At the PBEsol level, Y₄BSeS₂ (Imma, No. 74) (Imma atomic arrangement with 46% mixed pairs) shows a mean atomic volume of 20.8 Å³ per atom.

At the PBEsol level, ScRuC2 (P4/nmm) shows a mean density of states in a window of roughly ±0.2 eV centred on E_F of 0.533 states/eV per atom, a G_Hill of 57.71 GPa, a modulus of elasticity (Hill average) of 158.5 GPa, a second-order elastic constant C11 of 280.9 GPa, a second-order elastic constant C12 of 158.8 GPa and a second-order elastic constant C13 of 159.7 GPa.

At the PBEsol level, ordered Sn₀.₅Ge₀.₅ (P-3m1, No. 164) (at 1 GPa) shows a ρλ perpendicular to the c-axis of 32.33 10⁻¹⁶ Ω m² and a bulk resistivity × MFP, c direction of 61.48 10⁻¹⁶ Ω m².

At the r2SCAN level, TiNb5C5 (C2/m) shows a real part of the dielectric constant at a wavelength of 633 nm of 5.3 and an absorptive part ε_2 of the complex permittivity for 633 nm light of 22.